Simulation summary

La4Pt2Pd2As3P (No. 5) was studied in DFT (PBEsol), where its volume of the conventional unit cell equals 1029 Å³, its number of formula units Z equals 4 and its volume per atom equals 21.44 Å³.

Within DFT-LDA, IrS2 (No. 62) is found to have a conventional cell volume (24 atoms) of 388.1 Å³.